MnCr2TeO8 in #65 by r2SCAN+U -> asymptotic Curie temperature -118 K